Simulation summary

## cubic TiIr3 (111) on top of delafossite PtCoO2 (0001)
r2SCAN+rVV10 results
W_sep: 6.39 J m-2
shortest interatomic distance across the interface: 2.71 Å
Φ(TiIr3) − Φ(PtCoO2): -0.320 eV

## Zr4C2TeSe (0001) in P-6m2, No. 187, terminated by a half layer of Te, with Zr beneath
r2SCAN results
mean in-plane tensile surface stress: 3.7 N/m

## AgSi2BO6 in C2/c, No. 15
r2SCAN results
Ag RMS displacement per axis at 0 K: 0.050 Å
Si RMS displacement per axis at 0 K: 0.040 Å
B RMS displacement per axis at 0 K: 0.051 Å
O RMS displacement per axis at 0 K: 0.058 Å

## CaMn2P2 in I4/mmm
r2SCAN shifted to the HSE06 gap results
calculated absorption onset energy minus bandgap: 0.46 eV
photon energy hν at the 10 per micron onset of direct absorption: 1.36 eV
absorption coefficient at 589 nm from direct transitions: 24 per μm
η_max of an ideal 0.5 μm thick solar cell (direct transitions only): 17.0 %

## hafnium platinum phosphide (Hf2PtP2) in P63/mmc, No. 194
r2SCAN results
Hf 5d orbital occupancy per atom: 3.1
Hf 5d-band center vs. E_F (occupied states): -3.50 eV
Pt 5d orbital occupancy per atom: 8.7
Pt 5d-band center vs. E_F (occupied states): -5.19 eV
P 3p orbital occupancy per atom: 3.8
P 3p-band center vs. E_F (occupied states): -5.01 eV

## Ca2P2Se6 in R-3, No. 148, at 300 K
r2SCAN+rVV10 results
third-order anharmonic force in classically sampled thermal configurations as a percent of the harmonic force: 17
percentage contribution of four-phonon processes to the scattering of heat-carrying phonons: 14
off-diagonal contribution to lattice thermal conductivity in percent: 4

## single-layer PtSe2/TaN (100) interface
r2SCAN+rVV10 results
remark: the sheet didn't stay whole
equilibrium interlayer distance d_eq: 2.59 Å
contact work function: 3.14 eV
vacuum level (VL) shift due to the added sheet: 1.70 eV

## Ba-Pd-Al compound BaPdAl4 in Cmcm, No. 63
r2SCAN results
average volume per atom: 21 Å³ per atom

## Pd-Pt-Cu compound Pd4Pt5Cu2 in C2/m, No. 12
r2SCAN results
bandgap calculated with spin–orbit coupling (SOC): 0.00 eV

## Co4HfNbSi4 in Cmmm
optB86b-vdW results
calculated band-gap energy: 0.0 eV

## magnesium zinc nickel oxide (Mg2ZnNiO4) in P2/m, No. 10
r2SCAN+U results
elastic stiffness constant C11: 331 GPa
elastic stiffness constant C12: 113 GPa
elastic stiffness constant C13: 104 GPa
elastic stiffness constant C22: 342 GPa
elastic stiffness constant C23: 99.7 GPa
elastic stiffness constant C33: 348 GPa

## Pt-Cu-Al compound Pt5Cu2Al7 in Cmmm, No. 65
PET-OMat-S (machine-learned potential) results
average volume per atom: 14 Å³ per atom

## strontium rhodium indium germanide (Sr2Rh4InGe3) in P-4m2, No. 115
r2SCAN results
formation enthalpy: -0.7 eV/atom

## potassium sodium phosphide (KNaP3) in Fmmm, No. 69
r2SCAN results
average volume per atom: 25 Å³ per atom

## iron cobalt phosphide (Fe2Co12P7) in P-6, No. 174
r2SCAN results
modulus of rigidity (G): 79 GPa
Young's modulus E: 211 GPa

## orthorhombic LaLuO3 (100)/rhombohedral NaInS2 (10-14) heterojunction
r2SCAN+rVV10 with HSE06 band edges results
valence band offset of LaLuO3 with respect to NaInS2: -1.04 eV
conduction band offset of LaLuO3 with respect to NaInS2: 2.71 eV